DFT results

Zn4B6O12S in I-43m, #217, n-type conduction; HSE06 + SOC; Seebeck coefficient S at T = 600 K and doping concentration 1e+18 cm⁻³: -498 μV K⁻¹; Seebeck coefficient S at T = 600 K and doping concentration 1e+19 cm⁻³: -302 μV K⁻¹; Seebeck coefficient S at T = 600 K and doping concentration 1e+20 cm⁻³: -128 μV K⁻¹
SrAl4Sb2O12 in I4/m, #87, n-type conduction; r²SCAN + SOC; Seebeck coefficient S at T = 600 K and doping concentration 1e+18 cm⁻³: -479 μV K⁻¹; Seebeck coefficient S at T = 600 K and doping concentration 1e+19 cm⁻³: -284 μV K⁻¹; Seebeck coefficient S at T = 600 K and doping concentration 1e+20 cm⁻³: -114 μV K⁻¹
Ca(BF4)2 in C2/m, #12, p-type conduction; r²SCAN + SOC (remark: The holes are so heavy that they may hop rather than move in bands, which the calculation assumes); Seebeck coefficient S at T = 600 K and doping concentration 1e+18 cm⁻³: 881 μV K⁻¹; Seebeck coefficient S at T = 600 K and doping concentration 1e+19 cm⁻³: 682 μV K⁻¹; Seebeck coefficient S at T = 600 K and doping concentration 1e+20 cm⁻³: 484 μV K⁻¹; Seebeck coefficient S at T = 600 K and doping concentration 1e+21 cm⁻³: 286 μV K⁻¹
CuBSeS in Cc, #9, p-type conduction; HSE06 + SOC; Seebeck coefficient S at T = 600 K and doping concentration 1e+18 cm⁻³: 538 μV K⁻¹; Seebeck coefficient S at T = 600 K and doping concentration 1e+19 cm⁻³: 344 μV K⁻¹; Seebeck coefficient S at T = 600 K and doping concentration 1e+20 cm⁻³: 174 μV K⁻¹; Seebeck coefficient S at T = 600 K and doping concentration 1e+21 cm⁻³: 88 μV K⁻¹
IrGa2 in Cmcm, #63, p-type conduction; HSE06 + SOC; Seebeck coefficient S at T = 600 K and doping concentration 1e+18 cm⁻³: 3 μV K⁻¹; Seebeck coefficient S at T = 600 K and doping concentration 1e+19 cm⁻³: 3 μV K⁻¹; Seebeck coefficient S at T = 600 K and doping concentration 1e+20 cm⁻³: 3 μV K⁻¹; Seebeck coefficient S at T = 600 K and doping concentration 1e+21 cm⁻³: 2 μV K⁻¹
pyrochlore Lu2Ti2O7, p-type conduction; HSE06 + SOC; Seebeck coefficient S at T = 600 K and doping concentration 1e+18 cm⁻³: 775 μV K⁻¹; Seebeck coefficient S at T = 600 K and doping concentration 1e+19 cm⁻³: 577 μV K⁻¹; Seebeck coefficient S at T = 600 K and doping concentration 1e+20 cm⁻³: 379 μV K⁻¹; Seebeck coefficient S at T = 600 K and doping concentration 1e+21 cm⁻³: 187 μV K⁻¹
KMo3S3 in P63/m, #176, p-type conduction; r²SCAN + SOC (remark: The undoped crystal's own electrons and holes change the coefficient by 10 μV/K or more up to 10²⁰ per cm³ at 300 K, up to 10²⁰ at 600 K and up to 10²⁰ at 900 K, and the second set's often at heavier doping and lower temperature too. Those values, of which some even have their sign reversed, hang on the overlap, and on giving electrons and holes the same relaxation time. r2SCAN can close a real gap. HSE06 gives these bands no gap); Seebeck coefficient S at T = 600 K and doping concentration 1e+18 cm⁻³: -2 μV K⁻¹; Seebeck coefficient S at T = 600 K and doping concentration 1e+19 cm⁻³: -1 μV K⁻¹; Seebeck coefficient S at T = 600 K and doping concentration 1e+20 cm⁻³: 4 μV K⁻¹
KInTe2 in I4/mcm, #140, n-type conduction; HSE06 + SOC; Seebeck coefficient S at T = 600 K and doping concentration 1e+18 cm⁻³: -462 μV K⁻¹; Seebeck coefficient S at T = 600 K and doping concentration 1e+19 cm⁻³: -275 μV K⁻¹; Seebeck coefficient S at T = 600 K and doping concentration 1e+20 cm⁻³: -150 μV K⁻¹; Seebeck coefficient S at T = 600 K and doping concentration 1e+21 cm⁻³: -73 μV K⁻¹
Cs2PaF7 in C2/c, #15, n-type conduction; HSE06 + SOC (remark: The electrons are so heavy that they may hop rather than move in bands, which the calculation assumes); Seebeck coefficient S at T = 600 K and doping concentration 1e+18 cm⁻³: -891 μV K⁻¹; Seebeck coefficient S at T = 600 K and doping concentration 1e+19 cm⁻³: -693 μV K⁻¹; Seebeck coefficient S at T = 600 K and doping concentration 1e+20 cm⁻³: -494 μV K⁻¹; Seebeck coefficient S at T = 600 K and doping concentration 1e+21 cm⁻³: -297 μV K⁻¹
SrAl2SiO3N2 in P212121, #19, n-type conduction; r²SCAN + SOC; Seebeck coefficient S at T = 600 K and doping concentration 1e+18 cm⁻³: -464 μV K⁻¹; Seebeck coefficient S at T = 600 K and doping concentration 1e+19 cm⁻³: -270 μV K⁻¹; Seebeck coefficient S at T = 600 K and doping concentration 1e+20 cm⁻³: -105 μV K⁻¹
Al2TeO6 in P42/mnm, holes; HSE06 + SOC; Seebeck coefficient S at T = 600 K and doping concentration 1e+18 cm⁻³: 622 μV K⁻¹; Seebeck coefficient S at T = 600 K and doping concentration 1e+19 cm⁻³: 424 μV K⁻¹; Seebeck coefficient S at T = 600 K and doping concentration 1e+20 cm⁻³: 232 μV K⁻¹; Seebeck coefficient S at T = 600 K and doping concentration 1e+21 cm⁻³: 79 μV K⁻¹
Cu2ZrSe3 in C2/m, holes; r²SCAN + SOC (remark: The undoped crystal's own electrons and holes change the coefficient by 10 μV/K or more up to 10¹⁸ per cm³ at 600 K and up to 10¹⁹ at 900 K, and the second set's often at heavier doping and lower temperature too. Those values, of which some even have their sign reversed, hang on the gap, and on giving electrons and holes the same relaxation time. r2SCAN usually makes a gap too narrow); Seebeck coefficient S at T = 600 K and doping concentration 1e+18 cm⁻³: 312 μV K⁻¹; Seebeck coefficient S at T = 600 K and doping concentration 1e+19 cm⁻³: 420 μV K⁻¹; Seebeck coefficient S at T = 600 K and doping concentration 1e+20 cm⁻³: 249 μV K⁻¹; Seebeck coefficient S at T = 600 K and doping concentration 1e+21 cm⁻³: 125 μV K⁻¹
Ba3(PSe4)(PO4) in P-1, holes; r²SCAN + SOC; Seebeck coefficient S at T = 600 K and doping concentration 1e+18 cm⁻³: 581 μV K⁻¹; Seebeck coefficient S at T = 600 K and doping concentration 1e+19 cm⁻³: 383 μV K⁻¹; Seebeck coefficient S at T = 600 K and doping concentration 1e+20 cm⁻³: 188 μV K⁻¹; Seebeck coefficient S at T = 600 K and doping concentration 1e+21 cm⁻³: 50 μV K⁻¹
Pb2CdO2Cl2 in C2/m, electrons; r²SCAN + SOC; Seebeck coefficient S at T = 600 K and doping concentration 1e+18 cm⁻³: -578 μV K⁻¹; Seebeck coefficient S at T = 600 K and doping concentration 1e+19 cm⁻³: -380 μV K⁻¹; Seebeck coefficient S at T = 600 K and doping concentration 1e+20 cm⁻³: -191 μV K⁻¹; Seebeck coefficient S at T = 600 K and doping concentration 1e+21 cm⁻³: -47 μV K⁻¹
pyroxene CaZnGe2O6, n-type conduction; r²SCAN + SOC; Seebeck coefficient S at T = 600 K and doping concentration 1e+18 cm⁻³: -452 μV K⁻¹; Seebeck coefficient S at T = 600 K and doping concentration 1e+19 cm⁻³: -258 μV K⁻¹; Seebeck coefficient S at T = 600 K and doping concentration 1e+20 cm⁻³: -96 μV K⁻¹
Ca4(CN2)N2 in Pnma, #62, n-type conduction; r²SCAN + SOC; Seebeck coefficient S at T = 600 K and doping concentration 1e+18 cm⁻³: -516 μV K⁻¹; Seebeck coefficient S at T = 600 K and doping concentration 1e+19 cm⁻³: -320 μV K⁻¹; Seebeck coefficient S at T = 600 K and doping concentration 1e+20 cm⁻³: -141 μV K⁻¹